Ag2Br4Cl2Hf (space group C2/m) / r²SCAN / cell volume 520.7 Å³ / number of atoms in the cell 18
Br2IK (space group R-3m) / MS1 / volume of the conventional unit cell (hexagonal axes, Z = 3) 467.3 Å³ / volume per atom 38.94 Å³
BCMo2Ta (space group Pmc21) / r²SCAN / unit cell volume (10 atoms) 116.4 Å³
Ta2CuAl3 (space group R-3m) / mBEEF / conventional cell volume (hexagonal axes) 262.4 Å³ / number of formula units Z 3
Si4VW (space group Cmmm) / r²SCAN / conventional cell volume 156.6 Å³ / number of atoms in the cell 12
Ba2O9SrTi3 (space group Cmm2) / GGA-PBEsol / unit cell volume 374.0 Å³ / number of formula units Z 2
CoHO2 (space group P3m1) / r2SCAN+rVV10 / unit-cell volume 30.40 Å³ / number of formula units Z 1
Ga2MnO6Si (space group P-6m2) / PET-OMat-S (machine-learned potential) / unit cell volume 110.6 Å³ / number of formula units Z 1